Simulation summary

Crystal  Symmetry  Case  Method  Remark  Result
eta-Ta2N3  -  neutral missing tantalum atom, 4c position, (x, y, z) = (0.02, 0.25, 0.19), tantalum-rich environment  r2SCAN meta-GGA  Another defect let the crystal relax to a form that is 3 meV per atom lower, so the crystal may be unstable, though in a metal so small a gain may come from the sampling of k-points  unrelaxed formation energy 7.14 eV; change of net moment 0.0 μB
VNiP  Pnma  neutral Ni vacancy, Ni-rich  r2SCAN meta-GGA  -  unrelaxed formation energy 1.14 eV; change of net moment 0.2 μB
orthorhombic SrAlO4B  No. 56  neutral missing strontium atom, Sr-rich  r2SCAN meta-GGA  -  unrelaxed formation energy 11.04 eV; change of net moment 2 μB
orthorhombic ScTaO4 (scandium tantalum oxide)  No. 30  neutral missing oxygen atom, 4c position, (x, y, z) = (0.19, 0.21, 0.29), oxygen-rich environment  r2SCAN meta-GGA  -  unrelaxed formation energy 6.88 eV; change of net moment 0.0 μB
Sr2Bi2O2Te3  C2/m  neutral Bi vacancy, Bi-rich  r2SCAN+rVV10  -  unrelaxed formation energy 4.11 eV
V4CP2  P-62m  neutral P vacancy, site 1b at 0 0 0.5, P-rich  r2SCAN meta-GGA  -  unrelaxed formation energy 2.29 eV
tetragonal Ta4N5 (tantalum nitride)  No. 87  neutral missing nitrogen atom, N-rich environment, lattice site 8h, frac. coords 0.19 0.59 0  r2SCAN meta-GGA  -  unrelaxed formation energy 3.01 eV; change of net moment 0.0 μB
cubic Cu3WO6 (copper tungsten oxide)  No. 205  neutral missing copper atom, Cu-rich  r2SCAN meta-GGA  -  unrelaxed formation energy 3.77 eV; change of net moment 1 μB
Ti3SiC2  P63/mmc  neutral Ti vacancy, site 4f at 1/3 2/3 0.13, Ti-rich  r2SCAN meta-GGA  -  unrelaxed formation energy 5.66 eV
MnGeON  P4/nmm  neutral N vacancy, N-rich  r2SCAN+rVV10  Another defect let the crystal relax to a form that is 36 meV per atom lower, so the crystal is unstable at 0 K, and these numbers are for the undistorted form  unrelaxed formation energy 2.21 eV; change of net moment 0.0 μB
L12 Ir3Nb  -  neutral missing niobium atom, Nb-rich  r2SCAN meta-GGA  -  unrelaxed formation energy 4.69 eV; change of net moment 0.0 μB
tetragonal Sc2O (scandium oxide)  No. 141  neutral missing scandium atom, Sc-rich  r2SCAN meta-GGA  -  unrelaxed formation energy 2.33 eV; change of net moment 0.0 μB
triclinic LaFeN3 (lanthanum iron nitride)  No. 2  neutral missing lanthanum atom, La-rich  r2SCAN meta-GGA  -  unrelaxed formation energy 6.51 eV; change of net moment 3.1 μB
tetragonal AgCuAl2S4 (silver copper aluminum sulfide)  No. 121  neutral missing sulfur atom, S-rich  r2SCAN meta-GGA  -  unrelaxed formation energy 4.46 eV; change of net moment 0.0 μB
cubic Fe3Si (iron silicide)  No. 225  neutral missing silicon atom, Si-rich  r2SCAN meta-GGA  ends as Fe on Si's site beside a vacancy of Fe  unrelaxed formation energy 3.33 eV; change of net moment 3 μB
antiperovskite La3InN  Pm-3m  neutral In vacancy, In-rich  r2SCAN+rVV10  -  unrelaxed formation energy 4.02 eV
FeCoAl2  P4/mmm  neutral Al vacancy, Al-rich  r2SCAN meta-GGA  ends as Fe on Al's site beside a vacancy of Fe  unrelaxed formation energy 3.38 eV
Zr5GeSb3  P63/mcm  neutral Ge vacancy, Ge-rich  r2SCAN meta-GGA  -  unrelaxed formation energy 1.46 eV; change of net moment 0.0 μB
MgZn2-type Ru2Y  -  neutral missing ruthenium atom, Ru-rich environment, lattice site 6h, frac. coords 0.83 0.66 0.25  r2SCAN meta-GGA  -  unrelaxed formation energy 2.02 eV
trigonal LaAl2Ge2 (lanthanum aluminum germanide)  No. 164  neutral missing germanium atom, Ge-rich  r2SCAN meta-GGA  ends as Al on Ge's site beside a vacancy of Al  unrelaxed formation energy 2.64 eV
Y6N5  C2/m  neutral Y vacancy, site 8j at 0.24 0.17 0.25, Y-rich  r2SCAN meta-GGA  -  unrelaxed formation energy 5.86 eV
ScPt2In  Fm-3m  neutral Pt vacancy, Pt-rich  r2SCAN meta-GGA  -  unrelaxed formation energy 1.00 eV; change of net moment 0.0 μB
orthorhombic Ba2MnTe3 (barium manganese telluride)  No. 62  neutral missing manganese atom, Mn-rich  r2SCAN+rVV10  -  unrelaxed formation energy 2.90 eV; change of net moment 5 μB
Eu5Zr3S12  P-62m  neutral Zr vacancy, Zr-rich  r2SCAN meta-GGA  -  unrelaxed formation energy 9.66 eV; change of net moment 0.0 μB
brannerite-type V2CuO6  No. 12  neutral missing copper atom, Cu-rich  r2SCAN meta-GGA  -  unrelaxed formation energy 5.26 eV; change of net moment 0.9 μB
orthorhombic YPS  No. 62  neutral missing yttrium atom, 4c position, (x, y, z) = (0.01, 0.25, 0.15), yttrium-rich environment  r2SCAN meta-GGA  -  unrelaxed formation energy 7.99 eV
cubic Pd-Al compound PdAl2  No. 225  neutral missing palladium atom, Pd-rich  r2SCAN meta-GGA  -  unrelaxed formation energy 3.07 eV; change of net moment 0.0 μB
Ag2CuPS4  I-4  neutral S vacancy, S-rich  r2SCAN meta-GGA  -  unrelaxed formation energy 2.34 eV; change of net moment 0.0 μB
monoclinic Pd-Ga compound Pd7Ga3  No. 12  neutral missing gallium atom, 4i, frac. coords. 0.19 0 0.16, μ_Ga at the Ga-rich limit  r2SCAN meta-GGA  -  unrelaxed formation energy 2.63 eV; change of net moment 0.0 μB
tetragonal Bi2OS2  No. 129  neutral missing oxygen atom, O-rich  r2SCAN+rVV10  -  unrelaxed formation energy 4.03 eV; change of net moment 0.0 μB
chalcostibite CuSbS2  -  neutral missing antimony atom, Sb-rich  r2SCAN+rVV10  -  unrelaxed formation energy 2.32 eV
hexagonal Y-Mg-Ru compound Y3Mg7Ru  No. 194  neutral missing magnesium atom, Mg-rich environment, lattice site 6h, frac. coords 0.77 0.55 0.25  r2SCAN meta-GGA  -  unrelaxed formation energy 1.01 eV; change of net moment 0.0 μB